{"formula": "Ni3Cu", "sg": "R-3m", "xc": "r2SCAN", "single-crystal elastic constant C11 [GPa]": 357, "single-crystal elastic constant C12 [GPa]": 138, "single-crystal elastic constant C13 [GPa]": 117, "single-crystal elastic constant C33 [GPa]": 374, "single-crystal elastic constant C44 [GPa]": 76.9, "single-crystal elastic constant C14 [GPa]": 36.0}
{"formula": "C26H29HgNO3", "sg": "#1", "xc": "r2SCAN+rVV10", "single-crystal elastic constant C24 [GPa]": -1.1, "single-crystal elastic constant C25 [GPa]": -0.6, "single-crystal elastic constant C26 [GPa]": 2.2, "single-crystal elastic constant C34 [GPa]": -1.8, "single-crystal elastic constant C35 [GPa]": 4.7, "single-crystal elastic constant C36 [GPa]": -1.5}
{"formula": "BaSrPdAg", "sg": "#38", "xc": "r2SCAN", "single-crystal elastic constant C11 [GPa]": 49.7, "single-crystal elastic constant C12 [GPa]": 26.0, "single-crystal elastic constant C13 [GPa]": 25.7, "single-crystal elastic constant C22 [GPa]": 48.7, "single-crystal elastic constant C23 [GPa]": 19.7, "single-crystal elastic constant C33 [GPa]": 46.1}
{"formula": "Rh3CuAl4", "sg": "#47", "xc": "r2SCAN", "single-crystal elastic constant C44 [GPa]": 15.2, "single-crystal elastic constant C55 [GPa]": 117, "single-crystal elastic constant C66 [GPa]": 121}
{"formula": "C12H11N3", "sg": "P21", "xc": "r2SCAN+rVV10", "single-crystal elastic constant C46 [GPa]": 5.5}
{"formula": "NH4Ge3O4(BO4)", "sg": "#2", "xc": "r2SCAN", "single-crystal elastic constant C44 [GPa]": 17.5, "single-crystal elastic constant C55 [GPa]": 30.7, "single-crystal elastic constant C66 [GPa]": 21.8, "single-crystal elastic constant C14 [GPa]": 14.8, "single-crystal elastic constant C15 [GPa]": 4.8, "single-crystal elastic constant C16 [GPa]": 6.3}
{"formula": "LaFeGe2", "sg": "P-1", "xc": "r2SCAN", "single-crystal elastic constant C44 [GPa]": 53.9, "single-crystal elastic constant C55 [GPa]": 48.6, "single-crystal elastic constant C66 [GPa]": 36.9, "single-crystal elastic constant C14 [GPa]": 10.2, "single-crystal elastic constant C15 [GPa]": 1.7, "single-crystal elastic constant C16 [GPa]": 7.4}
{"formula": "HfZr9In2", "sg": "P4/mmm", "xc": "r2SCAN", "single-crystal elastic constant C11 [GPa]": 134, "single-crystal elastic constant C12 [GPa]": 81.9, "single-crystal elastic constant C13 [GPa]": 76.8, "single-crystal elastic constant C33 [GPa]": 143, "single-crystal elastic constant C44 [GPa]": 68.0, "single-crystal elastic constant C66 [GPa]": 73.3}